Compound	Space group	Functional	Remark	Result
cubic RuIr7	Fm-3m	HSE06	-	cell volume (Z = 4) 444.6 Å³
α-titanium	-	MACE-MPA-0 (machine-learned potential)	-	cell volume 34.56 Å³; number of atoms in the cell 2
cubic AuSb	Fm-3m	r2SCAN+rVV10	-	cell volume 182.2 Å³; number of atoms in the cell 8
BiTiO3	R3m	PBEsol	-	cell volume (hexagonal axes, Z = 3) 186.2 Å³
VRh4Ir	Cmmm	r2SCAN	-	cell volume (Z = 2) 163.6 Å³; volume per atom 13.63 Å³
monoclinic NiV5Se8	P21/m	PBEsol	-	cell volume 513.2 Å³; number of formula units Z 2
rhombohedral K3BiF6	R3	vdW-DF-cx	-	cell volume (hexagonal axes) 588.5 Å³; number of atoms in the cell 30
rhombohedral CdHg6Se3Te4	R3m	Stillinger-Weber (force field)	-	cell volume (hexagonal axes, 42 atoms) 1314 Å³
MnAl2	P6/mmm	rSCAN	not the ground state	cell volume 45.27 Å³; number of atoms in the cell 3
triclinic Tl3Ga3SeS2Te3	P1	LDA	-	cell volume 319.2 Å³; number of atoms in the cell 12; volume per atom 26.60 Å³
hexagonal ordered W0.5Mo0.5Sb	P-6m2	PET-OMat-S (machine-learned potential)	-	cell volume 80.44 Å³; number of atoms in the cell 4
cubic LiTiIrSn	F-43m	HSE06	-	cell volume 244.0 Å³; number of atoms in the cell 16
Sr2Cu2ZrSe5	C2/m	PBEsol	-	cell volume (20 atoms) 448.3 Å³; volume per atom 22.41 Å³
wurtzite SiGe	P63mc	GFN1-xTB (tight binding)	-	cell volume 92.63 Å³; number of formula units Z 2
trigonal MgCd3O4	P3m1	LDA	-	cell volume 117.7 Å³; number of formula units Z 1
cubic Pd2ZnAl	Fm-3m	r2SCAN	-	cell volume 224.6 Å³; number of formula units Z 4
Sn2Pt2S3Se5	Pm	optPBE-vdW	-	cell volume 294.0 Å³; number of atoms in the cell 12
orthorhombic Y2CuO4	Cmce	r2SCAN	-	cell volume (Z = 4) 349.7 Å³; volume per atom 12.49 Å³
cubic Ba8Sr8Ca8Mo7SeO48	F-43m	r2SCAN	-	cell volume (320 atoms) 4566 Å³; volume per atom 14.27 Å³
SrPdF5	Immm	SevenNet-0 (machine-learned potential)	doubtful: it relaxed to a cell whose proportions differ from the given one's by over 8%	cell volume 250.7 Å³; number of atoms in the cell 14
tetragonal WReO6	P4/mmm	PBEsol	-	cell volume 108.6 Å³; number of formula units Z 1
orthorhombic CsCuCdS2	Cmme	HSE06	-	cell volume 561.8 Å³; number of atoms in the cell 20; volume per atom 28.09 Å³
tetragonal Co5CuP	P4/mmm	PBEsol	-	cell volume 76.47 Å³; number of atoms in the cell 7
wurtzite beryllium sulfide	-	SevenNet-l3i5 (machine-learned potential)	-	cell volume 58.49 Å³; number of formula units Z 2